DFT results

* La6GeP2Te3 (space group C2/m): r2SCAN+rVV10 cell volume V (24 atoms) 747.4 Å³, volume per atom 31.14 Å³
* BeSiP₂ (space group Pna2₁): r2SCAN volume of the conventional unit cell 267.4 Å³, number of formula units Z 4, volume per atom 16.71 Å³
* Ga₃Co₂Ti₃ (space group P6̄2m): r2SCAN+rVV10 unit-cell volume 112.2 Å³, number of formula units Z 1
* W₃VO₈ (space group Immm): PBEsol volume of the unit cell 258.0 Å³, number of atoms in the cell 24, volume per atom 10.75 Å³
* Cu₂AsF (space group P4̄m2): revPBE volume of the unit cell 65.66 Å³, number of atoms in the cell 4
* Ga₂Zn₂O₅ (space group P6₃/mmc): r2SCAN unit cell volume 195.8 Å³, number of atoms in the cell 18
* Nb₄CN₂ (space group I4̄m2): PBEsol unit cell volume (14 atoms) 166.4 Å³, volume per atom 11.89 Å³
* NaSbP₂ (space group Fd3̄m): SevenNet-l3i5 (machine-learned potential) conventional cell volume (Z = 8) 1312 Å³, volume per atom 40.99 Å³